First-principles data

Within DFT-r2SCAN, ThMo6S8 (space group R-3) is found to have a total magnetic moment of 0.00 μB per formula unit.
MnIr₅ (space group P2/m, #10) was studied in DFT (LDA) (remark: other calculations of this phase find no net moment), where its total magnetic moment equals 1.86 μB per formula unit.
Within DFT-r2SCAN, PbVWO₆ (space group P4mm, #99) is found to have a total magnetic moment of 0.00 μB per formula unit.
Within mBEEF, Ce₆CoSn₂ (space group P6̄2m, #189) (remark: doubtful; another spin order may be lower) is found to have a total magnetic moment of 7.55 μB per formula unit.
Within DFT-r2SCAN, InMo₆S₈ (space group R3̄, #148) is found to have a total magnetic moment of 0.00 μB per formula unit.
Within DFT-r2SCAN, PrRu4Sb12 (space group Im-3) (remark: 4f moments left out) is found to have a total magnetic moment of 0.00 μB per formula unit.
Cs₂Au (space group P3̄m1, #164) was studied in r2SCAN+rVV10 (remark: the magnetic order is undecided), where its total magnetic moment equals 0.44 μB per formula unit.
Mn2CrO4 (space group P-1) was studied in r2SCAN+U, where its total magnetic moment equals 0.00 μB per formula unit.